Computed values

crystal & symmetry & system & method & result \\
\hline
ordered HfSnS2.5Te1.5 & Cm & - & r2SCAN & cell length a 13.70 angstrom; unit cell dimension b 7.402 angstrom; lattice constant c 7.831 angstrom \\
Ti6VSb & Amm2 & - & r2SCAN & ωp 1.61 eV; Fermi velocity vF (rms) 1.42 ×10⁵ m/s; interconnect figure of merit ρλ 30.3 ×10⁻¹⁶ Ω m²; lowest plasma frequency ωp 1.11 eV; largest principal plasma frequency 2.06 eV; best-axis ρλ 19.6 ×10⁻¹⁶ Ω m² \\
Mn2FeGe & F-43m & (110) surface, 6.0 Å film & r2SCAN & density of electronic states g(E) within roughly 0.2 eV on either side of the Fermi level 0.502 states/eV per atom; DOS spin polarization near EF -29.80 %; maximum local spin moment 3.976 μB \\
defect chalcopyrite ZnGa2Se4 & I-4 & (110) surface, ending in half a plane of GaSe2 over Se, from the bulk band edges & HSE06 & surface electron affinity 4.3 eV \\